Q: What does PBE give for Pt2TaAl (space group P63/mmc, #194)?
A: The mean atomic volume is 17 Å³/atom.